Al1 Sb1 Te1 (space group Pnma)
functional: r2SCAN+rVV10
total magnetic moment: 0.00 μB per formula unit

Mo1 O6 Ta1 V1 (space group P42nm)
functional: r²SCAN
remark: not the ground state
total spin moment per formula unit: 4.00 μB

Co2 La4 Sn5 (space group C2/m)
functional: r²SCAN
magnetic moment: 0.00 μB per formula unit

orthorhombic perovskite terbium orthoferrite
functional: PBE
remark: in its own antiferromagnetic order; 4f moments left out
total magnetic moment: 0.00 μB per formula unit

Ba2 Cs1 Hf2 O12 Rb1 Ta2 (space group P-4m2)
functional: r²SCAN
net magnetic moment: 0.00 μB per formula unit

Ag2 F6 Pu1 (space group Immm)
functional: r2SCAN+U
net moment per formula unit: 4.00 μB

alpha-iron orthosilicate
functional: r2SCAN+D3
remark: D3 may have made this false; in its own antiferromagnetic order
net magnetic moment: 0.00 μB/formula unit

Ba3 H12 K2 Mg2 (space group R-3m)
functional: r²SCAN
net moment: 0.00 μB per formula unit

C3 Ca2 Hf2 O2 Zr1 (space group I4/mmm)
functional: r²SCAN
total magnetic moment per formula unit: 0.00 μB

lacunar spinel GaV4Se8 (space group F-43m)
functional: OFR2
net moment per formula unit: 5.00 μB

Al4 Mn3 Zn1 (space group P4/nmm)
functional: r²SCAN
remark: the magnetic order is undecided
total spin moment: 0.00 μB per formula unit

hexagonal Na3Sb (space group P63/mmc)
functional: r2SCAN+rVV10
magnetic moment per formula unit: 0.00 μB

O4 Sb1 Y1 (space group P2/c)
functional: LDA
magnetic moment: 0.00 μB per formula unit

Rb3Pt2Sc3S10 (space group Cm)
functional: r²SCAN
net magnetic moment: 0.00 μB/formula unit

Cu1 O5 Y3 (space group C2/m)
functional: r²SCAN
total spin moment: 0.00 μB per formula unit

Ra1 S3 Zr1 (space group Pnma)
functional: r2SCAN+rVV10
total spin moment: 0.00 μB per formula unit

Al1 Au2 In1 Te4 (space group I222)
functional: r²SCAN
net moment: 0.00 μB per formula unit

thallium cobalt trichloride (space group P63/mmc)
functional: r2SCAN+rVV10
net magnetic moment per formula unit: 0.00 μB

Pb8Zr5Ti3O24 (space group Pm)
functional: r²SCAN
total magnetic moment: 0.00 μB/formula unit

Ag1 Se1 Y2 (space group Cmcm)
functional: r²SCAN
total spin moment per formula unit: 0.00 μB

Ge1 Hg2 O4 (space group Fddd)
functional: r²SCAN
total spin moment: 0.00 μB per formula unit

Au1 Cr1 O2 (space group P63/mmc)
functional: r2SCAN+SOC
remark: not the ground state
net magnetic moment per formula unit: 3.00 μB

Ba8 O24 Sb5 Sc3 (space group Pm-3m)
functional: r²SCAN
net magnetic moment: 0.00 μB per formula unit

RaIBr (space group F-43m)
functional: r2SCAN+rVV10
total magnetic moment: 0.00 μB per formula unit

V5S6 (space group P-31c)
functional: r²SCAN
remark: the magnetic order is undecided
magnetic moment: 2.00 μB/formula unit

H2 O4 Rb1 Ta1 (space group P31m)
functional: PBE0
magnetic moment per formula unit: 0.00 μB

Ca2 I2 Te1 (space group R-3m)
functional: rev-vdW-DF2
net moment per formula unit: 0.00 μB

NiSiO3 (space group R-3)
functional: r2SCAN+SOC
remark: other calculations of this phase find no net moment
total spin moment: 2.00 μB/formula unit

Li14 Na6 O20 Si5 (space group P1)
functional: r²SCAN
magnetic moment: 0.00 μB per formula unit

RbMn(CN)3 (space group P21/c)
functional: r²SCAN
net magnetic moment: 2.0 μB/formula unit

Ce6 O12 V1 (space group R-3)
functional: r²SCAN
magnetic moment: 5.00 μB/formula unit

Cd1 Cl6 Cr1 Tl1 (space group P312)
functional: LDA
remark: another spin order may be lower
magnetic moment: 3.00 μB/formula unit